Calculated properties

Task: estimate the HSE06 hybrid DFT result for cubic MgCr2O4 (magnesium chromite) [Fd-3m, no. 227] (remark: not the ground state).
Answer: total magnetic moment per formula unit 6.00 μB

Q: What does DFT (PBE) give for cubic LiCeMg4 [F-43m, no. 216]?
A: The total magnetic moment per formula unit is 0.00 μB.

Task: estimate the SCAN result for Sr2MnTeO6 [Fm-3m] (remark: not the ground state).
Answer: total magnetic moment per formula unit 2.23 μB

Q: What does r2SCAN meta-GGA give for TaNb8 [I4/mmm]?
A: The total magnetic moment per formula unit is 0.00 μB.

Task: estimate the r2SCAN+rVV10 result for orthorhombic Be2GaAsTe2 [Imm2, no. 44].
Answer: total magnetic moment per formula unit 0.00 μB

Task: estimate the HSEsol result for paraelectric antimony sulphoiodide.
Answer: total magnetic moment per formula unit 0.00 μB

Task: estimate the DFT (PBEsol) result for orthorhombic YbNiC2 [Amm2, no. 38].
Answer: total magnetic moment per formula unit 0.11 μB

Task: estimate the r2SCAN+U result for Ba2UO5 [Pnma].
Answer: total magnetic moment per formula unit 0.00 μB

Q: What does r2SCAN meta-GGA give for rhombohedral GdThN2 [R-3m, no. 166]?
A: The total magnetic moment per formula unit is 0.00 μB.

Task: estimate the r2SCAN+rVV10 result for monoclinic Sr2GeS4 [P21/m, no. 11].
Answer: total magnetic moment per formula unit 0.00 μB

Q: What does r2SCAN meta-GGA give for tetragonal AcAgBi2 [P4/nmm, no. 129]?
A: The total magnetic moment per formula unit is 0.00 μB.

Task: estimate the HSE06 hybrid DFT result for cubic CrFe4Rh [F-43m, no. 216].
Answer: total magnetic moment per formula unit 16.29 μB